MgGa₂HfO₆ in #146 | HSE06 | theoretical band gap 5.44 eV
Ga₁₅P₅Se₁₁ in #8 | r2SCAN+rVV10 | theoretical least direct gap 0.95 eV
CsSnTaS₅ in #2 | r2SCAN+rVV10 | volume 27.5 Å³/atom
NbPtCuZn in #216 | r²SCAN | unscreened plasma energy of free electrons 1.52 eV | lowest plasmon 14.60 eV | interband onset 0.46 eV | plasmonic quality −ε1/ε2 at 633 nm 0.19 | sunlight absorbed by an opaque piece 43 % | daylight through a 10 nm film 20 %
InLaGa in P-62m | BEEF-vdW | density of states within about 0.4 eV of the Fermi level 0.640 states/eV per atom
Cs₃ScU₂Se₆ in #12 | r2SCAN+rVV10 | states at the Fermi level per eV per atom of its element (Sc 3d) 0.024 | states at the Fermi level per eV per atom of its element (U 6d) 0.019 | states at the Fermi level per eV per atom of its element (U 5f) 0.36 | states at the Fermi level per eV per atom of its element (Se 4p) 0.010
Heusler Co₂MnSb in #225 | r²SCAN | states at the Fermi level per eV per atom of its element (Co 3d) 0.16 | states at the Fermi level per eV per atom of its element (Mn 3d) 0.14 | states at the Fermi level per eV per atom of its element (Sb 5s) 0.031 | states at the Fermi level per eV per atom of its element (Sb 5p) 0.18
MgTi5Co4 in P4/mmm | r²SCAN | formation energy -0.27 eV/atom
BaNiSbH₂ in #194 | r²SCAN | wavelength (dip in reflectance) 400 nm | reflectance (dip in reflectance) 20 %
GaAl₂As₃ in #9, holes | HSE06 with spin–orbit coupling | Seebeck coefficient at 600 K (doping 1e+18 per cm³) 595 μV/K | Seebeck coefficient at 600 K (doping 1e+19 per cm³) 398 μV/K | Seebeck coefficient at 600 K (doping 1e+20 per cm³) 211 μV/K | Seebeck coefficient at 600 K (doping 1e+21 per cm³) 84 μV/K
magnesium orthostannate (Mg₂SnO₄) in #55, at 300 K | r²SCAN | lattice thermal conductivity 10 W/(m K) | isotopically pure lattice thermal conductivity 11 W/(m K) | lattice thermal conductivity in 100 nm grains 7.1 W/(m K) | lattice thermal diffusivity 3.7 mm²/s | isochoric heat capacity 2.80 MJ/(m³ K) | heat capacity weighted anharmonic linewidth percent of frequency 2.0
Sc₄₀O₆₀ glass, Cᵢ, mean over sites | HSE06 (remark: this method missed its lab check; a learned potential made the glass) | vertical level above valence band (charge -4 to -3) 2.73 eV | vertical level below conduction band (charge -4 to -3) 2.76 eV
MgBe₂Se₃ in #9 | r²SCAN | bulk modulus 67 GPa
Ca₄Mn₂Al₂O₁₁ in #69 | r2SCAN+U | energy above hull 43 meV/atom | density 4.02 g/cm³
Eu₂Sc₂Sn₂O in #139 | r²SCAN | wavelength (dip in reflectance) 390 nm | reflectance (dip in reflectance) 33 %
La₈Ir₃Te₄S in #166 | r2SCAN+rVV10 | resistivity times mean free path along worst axis 34.9 ×10⁻¹⁶ Ω m²